Simulation summary

According to r2SCAN, Al16Fe3Y4 (P4/mmm, No. 123) has an E_hull of 44 meV atom⁻¹, a cohesive energy of 4.21 eV atom⁻¹, a DOS(E_F) of 0.32 per eV per atom, a bare electronic specific heat coefficient γ of 17.2 mJ/(mol K²) and a mass per unit volume of 3.87 g/cm^3.
At the r²SCAN+rVV10 level, non-crystalline TiO2-doped TeO2 (13 mol% TiO2) (remark: a learned potential made the glass) shows a vibrational entropy at 300 K of 2.80 k_B per atom and a vibrational zero-point energy of 62.6 meV atom⁻¹.